First-principles data

Compound, Symmetry, System, Functional, Result
RbZnCrF6, P312, -, PBEsol+SOC, maximum local spin moment 2.800 μ_B; largest absolute orbital contribution to an atom's magnetic moment 0.037 μ_B
TiMnC, P-62m, -, r2SCAN, dip position in the reflection spectrum 700 nm; reflectance at the local minimum of the reflection spectrum 51 %
Li2O, Fm-3m, V on Li's site, r2SCAN with HSE06 band edges, zero-phonon line for hole capture in charge state +1 3.56 eV
calcium magnesium tungstate (Ca2MgWO6), P2_1/c, -, HSE06, calculated Eg^dir 4.96 eV; calculated Eg^SOC 4.80 eV; calculated minimum direct band gap with spin-orbit coupling 4.86 eV
Cr2Te2S, Pbcn, -, r2SCAN+rVV10, theoretical density 6.01 g/cm3; formation energy ΔEcp relative to the most competing phases 59 meV/atom; crystal binding energy relative to isolated atoms 3.71 eV atom⁻¹; DOS at the Fermi level 0.05 per eV per atom
C16H13IN2O, P-1, -, r2SCAN+rVV10, EFG Vzz (O) 16.1 ×10²¹ V/m²; electric field gradient asymmetry η at the oxygen nucleus 0.82; size of the O NMR quadrupolar coupling CQ 9.99 MHz; max. NQR freq. (O) 2.72 MHz; EFG Vzz (I) 107 ×10²¹ V/m²; electric field gradient asymmetry η at the iodine nucleus 0.06
Na2LiNi3O6, P-1, -, r2SCAN+U, effective mass of holes at 13° to the a-axis 1.4 m0; mh* at 7° from [01−1] 3.7 m0; mh* at 4° from [1−1−1] 8.1 m0
YAG (YAG), Ia-3d, T = 300 K, r2SCAN, cubic force at classical thermal amplitudes (% of harmonic) 13; four-phonon scattering as a percentage of all scattering of heat-carrying phonons 2; percentage of lattice thermal conductivity from wave-like tunnelling 11
AgMg2GaSe4, I-42m, -, "AMSET without the carriers' screening of phonons (r2SCAN's bands fitted to HSE06's, with spin-orbit coupling)", "AMSET electron drift mobility at T = 600 K 97 cm²/(V s); AMSET-calculated power factor (PF) at 600 K, maximised over electron concentration 3.9 μW/(cm K²); Seebeck coefficient calculated with AMSET at 600 K and an electron concentration of 10¹⁹ cm⁻³ -180 μV K⁻¹; peak n-type ZT at 600 K with an assumed lattice thermal conductivity 0.20; μe (AMSET, 600 K, second-best axis) 96 cm²/(V s); polar optical phonon scattering rate of electrons in the pure crystal at 600 K 89.3 per ps"
AlCrSe3, Pnma, -, r2SCAN, dω/dP of the highest-frequency phonon 5.6 cm-1/GPa; Grüneisen parameter γi of the highest-wavenumber mode 0.49; minimum mode Grüneisen parameter for frequencies at or above 50 cm-1 -0.2; B0 36 GPa
double perovskite Ba2CaTeO6, -, T = 600 K, r2SCAN, κph 1.5 W/(m K); isotope-pure lattice thermal conductivity (LTC) 1.5 W/(m K); lattice thermal conductivity of a polycrystal with 100 nm grains 1.4 W/(m K); lattice thermal diffusivity αL 0.58 mm²/s; CV/V 2.61 MJ/(m³ K); heat-capacity-weighted relative anharmonic linewidth (% of phonon frequency) 7.3
Ti2Fe2Ir2AlGa, P-4m2, 2/2 SL, HSE06, theoretical density 10.89 g/cm3; average nearest-neighbor distance 2.569 Å; cell parameter a 4.203 Å; lattice parameter c 11.89 Å; mean Ga–neighbor distance (8 nearest neighbors) 2.580 Å; mean Al–neighbor distance (8 nearest neighbors) 2.568 Å
CoSn2O5, Cmcm, T = 300 K, r2SCAN+U, cubic force at classical thermal amplitudes (% of harmonic) 14; four-phonon scattering as a percentage of all scattering of heat-carrying phonons 11; percentage of lattice thermal conductivity from wave-like tunnelling 5
BaRh2Si9, C2/c, "(021)-oriented surface, terminated by Si over BaRh, from the bulk band edges", r2SCAN, conduction band minimum below the vacuum level 3.83 eV
Sr6YSc(BO3)6, R-3, -, r2SCAN, Sr RMS displacement per axis at 298 K 0.087 Å; Y RMS displacement per axis at 298 K 0.073 Å; Sc RMS displacement per axis at 298 K 0.070 Å; B RMS displacement per axis at 298 K 0.078 Å; O RMS displacement per axis at 298 K 0.096 Å
La3BeSbS7, P63, at 600 K, r2SCAN, cubic force at classical thermal amplitudes (% of harmonic) 27; four-phonon scattering as a percentage of all scattering of heat-carrying phonons 9; percentage of lattice thermal conductivity from wave-like tunnelling 37
bismuth telluride (Bi2Te3), C2/m, "Bi_Te center, 4i site at (0.43, 0, 0.14)", HSE06, E(+/0) - E_VBM 0.54 eV; E_CBM - E(+/0) 0.00 eV
SrGaGe, P6_3/mmc, "(10-10)-oriented surface, terminated by a half-occupied layer of Sr over GaGe", r2SCAN, perpendicular relaxation of the outermost strontium atoms away from the slab's central plane -0.12 Å
NaZn(SO4)F, C2/c, "(130) surface, ending in 2 O over OF", r2SCAN, calculated band gap at the surface 4.47 eV
Fe2ZrAl, Fm-3m, -, r2SCAN, 3d-projected local density of states at the Fermi level per eV per iron atom 1.46; 4d-projected local density of states at the Fermi level per eV per zirconium atom 0.51; 3p-projected local density of states at the Fermi level per eV per aluminum atom 0.19
Hg2SnBr6, P-1, -, HSE06, calculated Eg^dir 2.62 eV; calculated Eg^SOC 2.37 eV; calculated minimum direct band gap with spin-orbit coupling 2.60 eV
BaBi2Al2O7, R32, (0001)-plane biaxial strain: -0.75%, MACE-MPA-0 (machine-learned potential), frequency of the lowest Γ-point optical mode (negative values denote imaginary frequencies) -53.94 1/cm
CsInCl4, I41/a, -, r2SCAN+rVV10, electron density-of-states effective mass 0.65 m0; NC (300 K) 1.3e+19 per cm³; E_CB2 − E_CB1 0.80 eV; hole eff. mass 13 m0; hole DOS effective mass 15 m0; hole effective density of states (Nv) at 300 K 1.4e+21 per cm³
CaZnSbH, P3m1, -, r2SCAN, in-plane electron effective mass m*ab 0.21 m0; electron effective mass along [001] 0.55 m0